When kotulskite (PdTe) (P63/mmc) is calculated with anisotropic Eliashberg theory in r2SCAN, the superconducting transition temperature from anisotropic Eliashberg theory with the r2SCAN functional is 4.2 K. When it is measured, the superconducting temperature is 3.85 K (NiAs type, depends on preparation and exact stoichiometry).